Calculated properties

## CuZn (110)/ML BiOI
r²SCAN+rVV10 results
unrelaxed separation energy per unit area: 0.337 J m-2
monolayer–substrate separation: 3.286 Å
work function Φ of the contact: 4.801 eV
vacuum level (VL) shift due to the added sheet: -0.361 eV